{"formula": "Tl2F3", "sg": "C2/m", "xc": "r2SCAN+SOC", "valence-band spin splitting [meV]": 0.00, "valence-band spin-splitting coefficient α [eV Å]": 0.00, "conduction-band spin splitting [meV]": 0.00, "conduction-band spin-splitting constant α [eV Å]": 0.00}
{"formula": "Ba2PtSe", "sg": "P4/mmm", "xc": "r2SCAN+SOC", "valence-band spin splitting [meV]": 0.00, "valence-band spin-splitting coefficient α [eV Å]": 0.00, "conduction-band spin splitting [meV]": 0.00, "conduction-band spin-splitting constant α [eV Å]": 0.00}
{"formula": "C6H12FeN8O8", "sg": "P-1", "xc": "r2SCAN+SOC", "valence-band spin splitting [meV]": 0.00, "valence-band spin-splitting coefficient α [eV Å]": 0.00, "conduction-band spin splitting [meV]": 0.00, "conduction-band spin-splitting constant α [eV Å]": 0.00}
{"formula": "SrNb8O14", "sg": "Pbam", "xc": "r2SCAN+SOC", "valence-band spin splitting [meV]": 0.00, "valence-band spin-splitting coefficient α [eV Å]": 0.00, "conduction-band spin splitting [meV]": 0.00, "conduction-band spin-splitting constant α [eV Å]": 0.00}
{"formula": "Ca3BeON2", "sg": "P4/mmm", "xc": "r2SCAN+SOC", "valence-band spin splitting [meV]": 0.00, "valence-band spin-splitting coefficient α [eV Å]": 0.00, "conduction-band spin splitting [meV]": 0.00, "conduction-band spin-splitting constant α [eV Å]": 0.00}
{"formula": "Mg3Si9B36C", "sg": "R3m", "xc": "r2SCAN+SOC", "valence-band spin splitting [meV]": 0.00, "conduction-band spin splitting [meV]": 0.00}
{"formula": "LiSr3SbO6", "sg": "R-3c", "xc": "r2SCAN+SOC", "valence-band spin splitting [meV]": 0.00, "valence-band spin-splitting coefficient α [eV Å]": 0.00, "conduction-band spin splitting [meV]": 0.00, "conduction-band spin-splitting constant α [eV Å]": 0.00}
{"formula": "C32H26N2O4", "sg": "P-1", "xc": "r2SCAN+SOC", "valence-band spin splitting [meV]": 0.00, "valence-band spin-splitting coefficient α [eV Å]": 0.00, "conduction-band spin splitting [meV]": 0.00, "conduction-band spin-splitting constant α [eV Å]": 0.00}
{"formula": "Li2BaSrH6", "sg": "Fm-3m", "xc": "r2SCAN+SOC", "valence-band spin splitting [meV]": 0.00, "valence-band spin-splitting coefficient α [eV Å]": 0.00, "conduction-band spin splitting [meV]": 0.00, "conduction-band spin-splitting constant α [eV Å]": 0.00}
{"formula": "CsCu2H3", "sg": "Cmcm", "xc": "r2SCAN+SOC", "valence-band spin splitting [meV]": 0.00, "valence-band spin-splitting coefficient α [eV Å]": 0.00, "conduction-band spin splitting [meV]": 0.00, "conduction-band spin-splitting constant α [eV Å]": 0.00}
{"formula": "Ag2BeSiS4", "sg": "I-4", "xc": "r2SCAN+SOC", "valence-band spin splitting [meV]": 10, "conduction-band spin splitting [meV]": 0.00}
{"formula": "La2B4O9", "sg": "P-1", "xc": "r2SCAN+SOC", "valence-band spin splitting [meV]": 0.00, "valence-band spin-splitting coefficient α [eV Å]": 0.00, "conduction-band spin splitting [meV]": 0.00, "conduction-band spin-splitting constant α [eV Å]": 0.00}
{"formula": "AgSn2TeS3", "sg": "R-3m", "xc": "r2SCAN+SOC", "valence-band spin splitting [meV]": 0.00, "valence-band spin-splitting coefficient α [eV Å]": 0.00, "conduction-band spin splitting [meV]": 0.00, "conduction-band spin-splitting constant α [eV Å]": 0.00}
{"formula": "caesium silver antimony chloride double perovskite", "sg": "Fm-3m", "xc": "r2SCAN+SOC", "valence-band spin splitting [meV]": 0.00, "valence-band spin-splitting coefficient α [eV Å]": 0.00, "conduction-band spin splitting [meV]": 0.00, "conduction-band spin-splitting constant α [eV Å]": 0.00}
{"formula": "C17H19ClN2Ti", "sg": "P-1", "xc": "r2SCAN+SOC", "valence-band spin splitting [meV]": 0.00, "valence-band spin-splitting coefficient α [eV Å]": 0.00, "conduction-band spin splitting [meV]": 0.00, "conduction-band spin-splitting constant α [eV Å]": 0.00}
{"formula": "C4H5O4NS", "sg": "P-1", "xc": "r2SCAN+SOC", "valence-band spin splitting [meV]": 0.00, "valence-band spin-splitting coefficient α [eV Å]": 0.00, "conduction-band spin splitting [meV]": 0.00, "conduction-band spin-splitting constant α [eV Å]": 0.00}
{"formula": "BaPdTe", "sg": "I41md", "xc": "r2SCAN+SOC", "valence-band spin splitting [meV]": 5, "conduction-band spin splitting [meV]": 0.00, "conduction-band spin-splitting constant α [eV Å]": 0.19}
{"formula": "Ra2LaBiO6", "sg": "R-3", "xc": "r2SCAN+SOC", "valence-band spin splitting [meV]": 0.00, "valence-band spin-splitting coefficient α [eV Å]": 0.00, "conduction-band spin splitting [meV]": 0.00, "conduction-band spin-splitting constant α [eV Å]": 0.00}
{"formula": "CuAlZrS4", "sg": "Imma", "xc": "r2SCAN+SOC", "valence-band spin splitting [meV]": 0.00, "valence-band spin-splitting coefficient α [eV Å]": 0.00, "conduction-band spin splitting [meV]": 0.00, "conduction-band spin-splitting constant α [eV Å]": 0.00}
{"formula": "AgGaP2Se6", "sg": "Pbca", "xc": "r2SCAN+SOC", "valence-band spin splitting [meV]": 0.00, "valence-band spin-splitting coefficient α [eV Å]": 0.00, "conduction-band spin splitting [meV]": 0.00, "conduction-band spin-splitting constant α [eV Å]": 0.00}
{"formula": "lutetium(III) iodide (LuI3)", "sg": "R-3", "xc": "r2SCAN+SOC", "valence-band spin splitting [meV]": 0.00, "valence-band spin-splitting coefficient α [eV Å]": 0.00, "conduction-band spin splitting [meV]": 0.00, "conduction-band spin-splitting constant α [eV Å]": 0.00}
{"formula": "K2Mg2SeS2", "sg": "C2/m", "xc": "r2SCAN+SOC", "valence-band spin splitting [meV]": 0.00, "valence-band spin-splitting coefficient α [eV Å]": 0.00, "conduction-band spin splitting [meV]": 0.00, "conduction-band spin-splitting constant α [eV Å]": 0.00}
{"formula": "K2MgPb", "sg": "Cmcm", "xc": "r2SCAN+SOC", "valence-band spin splitting [meV]": 0.00, "valence-band spin-splitting coefficient α [eV Å]": 0.00, "conduction-band spin splitting [meV]": 0.00, "conduction-band spin-splitting constant α [eV Å]": 0.00}
{"formula": "BaH2P2O6·2H2O", "sg": "C222_1", "xc": "r2SCAN+SOC", "valence-band spin splitting [meV]": 0.00, "conduction-band spin splitting [meV]": 0.00}